- Ir2Au2Be3 (I4/mmm): DFT-r2SCAN mass per unit volume 15.51 g/cm³, decomposition energy ΔEd (compound minus competing phases) 3 meV/atom, E_coh 5.08 eV/atom, DOS at EF 0.26 per eV per atom
- melt-quenched amorphous Si32.8Sc1.7O60.3N5.2: a learned potential ρ_mass 2.336 g/cm³, number density of atoms 69.108 atoms/nm³, average cation coordination number 4.036
- melt-quenched amorphous Hf19.4Al10.1Zr5.8La3.5O42.3N19: r²SCAN+rVV10 (remark: a learned potential made the glass) dens. 7.45 g/cm³
- Tc3MnRu3B3 (#186): DFT-PBEsol mass per unit volume 10.32 g/cm³, DOS at EF 0.68 per eV per atom